Cs<sub>2</sub>NiO<sub>3</sub> (No. 12) by r2SCAN+rVV10 => lowest energy among non-FM spin configurations, referenced to FM -3 meV per magnetic atom
Ni7O8 (Fm-3m) by r2SCAN+U => lowest energy among non-FM spin configurations, referenced to FM -106.6 meV per magnetic atom
Pu7Mg5B6 (P31m) by GGA-PBE => lowest energy among non-FM spin configurations, referenced to FM -152 meV per magnetic atom
MnO<sub>2</sub> (No. 61) by r2SCAN+U => lowest energy among non-FM spin configurations, referenced to FM -20 meV per magnetic atom